## Ni4GaAl3 (space group P4/mmm)
r2SCAN meta-GGA results
plasma frequency: 6.98 eV
rms Fermi velocity: 7.45 ×10⁵ m/s
resistivity times mean free path: 7.65 ×10⁻¹⁶ Ω m²
lowest plasma frequency: 6.77 eV
highest plasma frequency: 7.09 eV
resistivity times mean free path along best axis: 7.41 ×10⁻¹⁶ Ω m²

## C8H2Cl4O4 (space group C2/m)
HSE06+D3 results
calculated smallest direct gap: 4.769 eV
hole mass (harmonic mean over directions): 4.365 m_e

## Mg2In2Se5 (space group Pm)
r2SCAN+rVV10 results
exfoliation energy: 26.0 meV/Å²
exfoliation energy without the dispersion term: 11.7 meV/Å²

## CaB2HfO6 (space group R-3c), -3.6% biaxial strain parallel to (0001)
SevenNet-0 (machine-learned potential) results
energy relative to the unstrained cell: 21.89 meV/atom
mean in-plane stress, positive in tension: -8.519 GPa

## BaCaSiO4 (space group P2_1/m)
r2SCAN meta-GGA results
field gradient Vzz (Ba): -13.8 ×10²¹ V/m²
field gradient's asymmetry (Ba): 0.09
quadrupole coupling size (Ba): 78.8 MHz
highest NQR line (Ba): 39.5 MHz
field gradient Vzz (Ca): -1.94 ×10²¹ V/m²
field gradient's asymmetry (Ca): 0.92

## Ba2CeGaS5 (space group Cmc2_1)
HSE06 hybrid DFT results
calculated band gap: 2.11 eV

## PtCu5Ga2 (space group Pbam)
r2SCAN meta-GGA results
width of hyperbolic range: 0.00 eV
mean interband ε2 from 800 to 2500 nm: 46

## Cs3CoCl7 (space group P21/c)
r2SCAN+U+rVV10 results
nearest neighbours (Co–Cl): 2.26 Å
nearest neighbours (Cs–Cl): 3.45 Å

## TaVRh2 (space group P4/mmm)
r2SCAN+SOC results
orbital moments (spins along c, V): -0.050 μB
orbital moments (spins along b, V): -0.026 μB

## K3BAs2 (space group C2/c), K vacancy, site 4e at 0 0.15 0.25, in the growth that favours it most
r2SCAN+rVV10 with HSE06 band edges results
remark: further charges may be stable
formation energy with Fermi level in mid gap: 0.93 eV

## BiUVO6 (space group P-31c)
r2SCAN+U results
electrons per atom (filled shells, U 5f): 2.4
band centre from the valence band top (filled shells, U 5f): -3.29 eV
electrons per atom (filled shells, V 3d): 3.1
band centre from the valence band top (filled shells, V 3d): -2.29 eV
electrons per atom (filled shells, O 2p): 4.7
band centre from the valence band top (filled shells, O 2p): -3.83 eV

## a-(Hf0.47Si0.31Zr0.22)O2
r2SCAN+rVV10 results
remark: a learned potential made the glass
Cahill-Pohl minimum thermal conductivity at 300 K: 0.96 W/(m K)
Cahill-Pohl minimum thermal conductivity at high temperature: 1.1 W/(m K)
longitudinal speed of sound: 5.02 km/s
transverse speed of sound: 2.75 km/s

## Y(SeO3)F (space group P2_1/m), C_O center, on the 2e position, fractional coordinates 0.08, 0.25, 0.48
r2SCAN with HSE06 band edges results
remark: further charges may be stable
emission width at 300 K (electron capture at charge +1): 0.67 eV

## Ag2CrTi2S6 (space group C2/m)
r2SCAN shifted to the HSE06 gap results
calculated onset above band gap: 0.52 eV
onset of direct absorption at 10 per μm: 1.84 eV
direct absorption at 589 nm: 17 per μm
efficiency of an ideal solar cell 0.5 μm thick by direct absorption: 22.3 %

## Bi2MgO4 (space group C2/m), T = 300 K
r2SCAN meta-GGA results
lattice thermal conductivity within one 100 nm grain (a): 2.0 W/(m K)
lattice thermal conductivity within one 100 nm grain (b): 5.0 W/(m K)
lattice thermal conductivity within one 100 nm grain (c): 2.2 W/(m K)

## Mg2CdZnS4 (space group I-42m), hole-type charge carriers
r2SCAN+SOC results
Seebeck coefficient at 600 K (doping 1e+18 per cm³): 739 μV/K
Seebeck coefficient at 600 K (doping 1e+19 per cm³): 541 μV/K
Seebeck coefficient at 600 K (doping 1e+20 per cm³): 345 μV/K
Seebeck coefficient at 600 K (doping 1e+21 per cm³): 163 μV/K